First-principles data

- rhombohedral NaCa$_{3}$RuO$_{6}$ [R$\bar{3}$c, no. 167]: DFT (r2SCAN) bulk modulus B$_{0}$ 113 GPa
- La2RhIrAl4 [Amm2]: DFT (r2SCAN) La 5d partial density of states at the Fermi level per eV per La atom 0.89, La 4f partial density of states at the Fermi level per eV per La atom 0.076, Rh 4d partial density of states at the Fermi level per eV per Rh atom 0.31, Ir 5d partial density of states at the Fermi level per eV per Ir atom 0.36, Al 3p partial density of states at the Fermi level per eV per Al atom 0.44
- Na2ZnTi3O8 [R3m]: DFT (r2SCAN) calculated smallest direct band-gap energy E$_{g}$,dir 2.98 eV
- monoclinic Ba$_{2}$Ag$_{2}$Te$_{3}$ [C2/m, no. 12]: DFT (r2SCAN) mass density 6.12 g/cm3, energy above the lowest-energy combination of other phases 32 meV per atom, cohesive energy E$_{c}$ 3.61 eV per atom
- In2Al2N3As [Pm], -2% biaxial strain in the (001) plane: PET-MAD-S 1.6 (machine-learned potential) lowest zone-centre optic mode frequency (negative when imaginary) 65.21 cm^-1
- orthorhombic Sc$_{3}$IrC$_{4}$ [Immm, no. 71]: DFT (r2SCAN) perceptual lightness L* 70, color coordinate a* -3, CIELAB b* -2, CIELAB chroma C* 4
- tetragonal VAgGa$_{2}$ [P4/mmm, no. 123]: DFT (r2SCAN) average DOS within approximately ±0.2 eV of the Fermi level 0.422 states/eV per atom, intraband plasma frequency ω$_{p}$ (isotropic average) 3.996 eV, ab-plane unscreened plasma frequency 4.048 eV, Drude plasma energy ħω_p along the c axis 3.890 eV, ρ$_{0λ}$ averaged over transport directions 15.92 10⁻¹⁶ Ω m², basal-plane ρλ 15.23 10⁻¹⁶ Ω m²
- FeNi14Sb [P4/mmm]: r²SCAN + SOC spin-only saturation magnetization μ₀M_s 0.76 T
- tetragonal SrTi$_{2}$As$_{2}$O [P4/mmm, no. 123]: DFT (r2SCAN) (remark: metallic, and in good metals electrons carry most of the heat) Pugh's ductility index (B/G) 2.75, longitudinal sound velocity 4.81 km s⁻¹, shear sound velocity 2.38 km s⁻¹, average acoustic velocity 2.67 km s⁻¹, Debye characteristic temperature 297 K, minimal lattice thermal conductivity (k$_{min}$) 0.74 W/m·K
- V$_{2}$AlC(0001) (P6$_{3}$/mmc)/BP(110) (F$\bar{4}$3m): r²SCAN+rVV10 with HSE06 band edges (remark: this method failed a lab check: a barrier's change between two metals on one substrate) n-SBH 1.19 eV, p-SBH 0.765 eV
- monoclinic TiSnSe$_{4}$ [C2/m, no. 12]: r²SCAN+rVV10 plasma energy 1.93 eV, rms Fermi velocity ⟨v_F²⟩^(1/2) 3.67 ×10⁵ m/s, ρ$_{0}$ × λ 52.9 ×10⁻¹⁶ Ω m², ω$_{p}$,min 1.49 eV, largest principal value of ω$_{p}$ 2.13 eV, electrical resistivity times electron mean free path (ρ·λ) for transport along the best axis 40.2 ×10⁻¹⁶ Ω m²
- orthorhombic SrPd$_{5}$P$_{2}$ [Immm, no. 71]: DFT (r2SCAN) density of states at the Fermi level 0.66 per eV per atom
- rhombohedral UOICl [R3m, no. 160]: r²SCAN+rVV10 magnitude of C$_{Q}$(I) 243 MHz, highest pure quadrupole resonance frequency of iodine 72.0 MHz, principal component of the electric field gradient at the chlorine site 3.01 ×10²¹ V/m², Cl quadrupolar asymmetry parameter η$_{Q}$ 0.14, magnitude of C$_{Q}$(Cl) 5.95 MHz, highest pure quadrupole resonance frequency of chlorine 2.98 MHz
- MnPdTeO6 [P-31c], at 300 K: r²SCAN+U 50% thermal conductivity accumulation frequency at 100 nm grain size 101 cm^-1, 90% thermal conductivity accumulation frequency at 100 nm grain size 227 cm^-1
- tetragonal ordered Ba$_{0.5}$Ca$_{0.5}$MoO$_{4}$ [I$\bar{4}$m2, no. 119]: hybrid DFT (HSE06) calculated smallest direct band-gap energy E$_{g}$,dir 5.39 eV, calculated fundamental gap including spin–orbit effects 5.31 eV
- tetragonal Ba$_{2}$TeSe$_{2}$ [I4/mmm, no. 139]: HSE06 + SOC intrinsic carrier density at 900 K 1.1e+15 cm⁻³